Calculated properties

Calculations on cubic ZnS (110)/Ca₃PN (110) with r2SCAN+rVV10 yield a separation work of 1.67 J m-2, a shortest interfacial contact distance of 1.86 angstrom and a dipole potential step across the interface of 3.08 eV. Calculations on Tb (0001)/RbCaF₃ (100) with r2SCAN+rVV10 (remark: this method failed a lab check: work of separation) yield a separation work of 0.765 J m-2. With r2SCAN+rVV10, we obtain for Pm-3m RuAl(110) on F-43m LiAlSi(110) (remark: this method failed a lab check: work of separation) a separation work of 3.21 J m-2. With r2SCAN+rVV10, we obtain for Ni₃P (110)/FeSi (110) (remark: this method failed a lab check: work of separation) a separation work of 2.96 J m-2. With r2SCAN+rVV10, we obtain for an Os (0001)/LaInO₃ (001) stack (remark: this method failed a lab check: a work of adhesion's change between two substrates) an ideal work of separation (W_sep) of 2.14 J m-2, an adhesion work (no more than twice the surface energy of the metal) of 2.14 J m-2 and a contact angle θ of 114 °. Calculations on P63/mmc InSe(0001) on Ibam SiS2(100) with r2SCAN+rVV10 yield a separation work of 0.13 J m-2, a shortest interfacial contact distance of 3.65 angstrom and a dipole potential step across the interface of 0.08 eV. Calculations on In₄Sn₃O₁₂ (01-1)/TiO₂ (110) [P4₂/mnm] with r2SCAN+rVV10 yield a separation work of 1.15 J m-2, a shortest interfacial contact distance of 1.89 angstrom and a dipole potential step across the interface of 0.06 eV. Calculations on Fm-3m Pt(111) on P-62m Pd2Si(0001), fit 2 with r2SCAN+rVV10 yield a separation work of 3.59 J m-2, a shortest interfacial contact distance of 2.34 angstrom and a CPD of 1.31 eV. Calculations on PbS (100)/RbDyO₂ (0001) with r2SCAN+rVV10 yield a separation work of 0.262 J m-2, a shortest interfacial contact distance of 3.63 angstrom and a dipole potential step across the interface of 1.71 eV. With r2SCAN+rVV10, we obtain for Ti (0001)/In₂Ge₂O₇ (010), lattice match 3 (remark: this method failed a lab check: work of separation) a separation work of 4.01 J m-2. Calculations on orthorhombic SrZrO₃ (001)/ZnSe (110) with r2SCAN+rVV10 yield a separation work of 1.05 J m-2, a shortest interfacial contact distance of 1.95 angstrom and a dipole potential step across the interface of -1.16 eV. Calculations on WC (10-10)/LaPd₃ (100), lattice match 3 with r2SCAN+rVV10 yield a separation work of 4.01 J m-2, a shortest interfacial contact distance of 2.25 angstrom and a CPD of 0.473 eV. With r2SCAN+rVV10, we obtain for Fe₃Si (111)/Rb₂Se₃ (110) (remark: this method failed a lab check: work of separation) a separation work of 1.65 J m-2. Calculations on Ge (100)/SrTiO₃ (100) with r2SCAN+rVV10 yield a separation work of 1.40 J m-2, a shortest interfacial contact distance of 1.97 angstrom and a dipole potential step across the interface of 3.38 eV. Calculations on Rb₂S (111)/hexagonal MoTe₂ (0001), lattice match 2 with r2SCAN+rVV10 yield a separation work of 0.219 J m-2, a shortest interfacial contact distance of 3.63 angstrom and a dipole potential step across the interface of -1.42 eV. Calculations on I4/mmm MoSi2(001) on P3221 CaIr2P2(10-10) with r2SCAN+rVV10 (remark: this method failed a lab check: work of separation) yield a separation work of 2.07 J m-2. With r2SCAN+rVV10, we obtain for Mo₂C (010)/hexagonal GaN (10-10) (remark: this method failed a lab check: work of separation) a separation work of 3.08 J m-2. With r2SCAN+rVV10, we obtain for P63/mmc WS2(0001) on P42/nmc ZrO2(101) a separation work of 0.35 J m-2, a shortest interfacial contact distance of 2.93 angstrom and a dipole potential step across the interface of 0.01 eV. Calculations on Zn (0001)/hexagonal BN (0001), lattice match 2 with r2SCAN+rVV10 (remark: this method failed a lab check: work of separation) yield a separation work of 0.441 J m-2. Calculations on TlBiS₂ (01-12)/Pb₂ZrTiO₆ (110) [perovskite (100)] with r2SCAN+rVV10 yield a separation work of 1.07 J m-2, a shortest interfacial contact distance of 2.55 angstrom and a dipole potential step across the interface of 0.44 eV. Calculations on LiI (110)/InGaAs₂ (100) [zincblende (110)] with r2SCAN+rVV10 yield a separation work of 0.630 J m-2, a shortest interfacial contact distance of 2.93 angstrom and a dipole potential step across the interface of -0.280 eV. Calculations on NiAl (110)/Si₂N₂O (110) with r2SCAN+rVV10 (remark: this method failed a lab check: work of separation) yield a separation work of 1.71 J m-2. With r2SCAN+rVV10, we obtain for a Mo (110)/V-terminated V₃Si (111) stack an ideal work of separation (W_sep) of 4.66 J m-2, an adhesion work (no more than twice the surface energy of the metal) of 4.66 J m-2, a contact angle θ of 67 ° and an interface spacing of 1.88 angstrom. With r2SCAN+rVV10, we obtain for InGaO₃ (0001)/Mg₂GeO₄ (111) a separation work of 2.61 J m-2, a shortest interfacial contact distance of 1.81 angstrom and a dipole potential step across the interface of -2.58 eV. With r2SCAN+rVV10, we obtain for P-3m1 Sb2Te(0001) on P63/mmc Co(0001) a separation work of 1.55 J m-2, a shortest interfacial contact distance of 2.63 angstrom and a CPD of -0.87 eV. Calculations on V₃S (110)/Cu (111) with r2SCAN+rVV10 yield a separation work of 3.12 J m-2, a shortest interfacial contact distance of 2.51 angstrom and a CPD of -0.860 eV. Calculations on LaBi (100)/PbClF (001) with r2SCAN+rVV10 (remark: this method failed a lab check: work of separation) yield a separation work of 0.405 J m-2. Calculations on a Cu₃Au (111)/VN (001) stack with r2SCAN+rVV10 yield an ideal work of separation (W_sep) of 1.62 J m-2, an adhesion work (no more than twice the surface energy of the metal) of 1.62 J m-2, a contact angle θ of 90.4 ° and an interface spacing of 2.21 angstrom. Calculations on Mg (0001)/Ca₃PN (110) with r2SCAN+rVV10 (remark: this method failed a lab check: work of separation) yield a separation work of 0.837 J m-2. Calculations on hexagonal Co (0001)/KLaO₂ (0001) with r2SCAN+rVV10 (remark: this method failed a lab check: work of separation) yield a separation work of 0.431 J m-2. Calculations on LaMg (111)/BaMg₂Sb₂ (0001) with r2SCAN+rVV10 (remark: this method failed a lab check: work of separation) yield a separation work of 1.55 J m-2. Calculations on F-43m GaN(110) on P-3m1 HfS2(0001) with r2SCAN+rVV10 yield a separation work of 0.40 J m-2, a shortest interfacial contact distance of 2.78 angstrom and a dipole potential step across the interface of 0.45 eV.